Computed values

| Crystal | Space group | Functional | Result |
|---|---|---|---|
| Hf2N2Se | Immm, #71 | DFT-PBEsol | unit cell volume 170.9 Å³; number of formula units Z 2; volume per atom 17.09 Å³ |
| ordered Mg0.25Zn0.25Hg0.5Te | I-42m, #121 | DFT-PBEsol | unit cell volume 520.0 Å³; number of atoms in the cell 16 |
| InGa2As3 | I-4m2, #119 | rVV10 | unit cell volume (12 atoms) 312.5 Å³ |
| Sc2O3 | Immm | DFT-r2SCAN | unit cell volume (10 atoms) 125.4 Å³ |
| Cs2SrCeSe4 | P2/m | r2SCAN+rVV10 | unit cell volume 278.7 Å³; number of formula units Z 1; volume per atom 34.84 Å³ |
| VSe2 | Cmcm | rVV10 | unit cell volume 253.0 Å³; number of atoms in the cell 12 |
| CuRh2Se4 | Fd-3m | DFT (LDA) | unit cell volume 1042 Å³; number of formula units Z 8; volume per atom 18.60 Å³ |
| Au2Se | P-3m1, #164 | DFT-HSE06 | unit cell volume (3 atoms) 60.47 Å³; volume per atom 20.16 Å³ |
| BaZnSe2 | P42/m | optB88-vdW | unit cell volume (Z = 2) 282.4 Å³; volume per atom 35.30 Å³ |
| Ga4Pb | I4/m, #87 | DFT-PBEsol | unit cell volume (10 atoms) 203.6 Å³ |
| LiBa2O6I | Fm-3m, #225 | DFT-HSE06 | unit cell volume (Z = 4) 547.8 Å³ |
| CrSn2Se4 | Pbam, #55 | DFT-r2SCAN | unit cell volume 358.5 Å³; number of formula units Z 2; volume per atom 25.61 Å³ |
| YBiO4 | I41/a, #88 | HSE06+D3 | unit cell volume 306.0 Å³; number of atoms in the cell 24 |
| AgLaF4 | P-6m2, #187 | PBE+D3(BJ) | unit cell volume (6 atoms) 78.91 Å³; volume per atom 13.15 Å³ |
| Ge2Sb2Te5 | P3m1 | DFT-r2SCAN | unit cell volume 281.2 Å³; number of atoms in the cell 9 |
| GaAlPSb | Pmm2, #25 | DFT-PBEsol | unit cell volume 97.14 Å³; number of formula units Z 1 |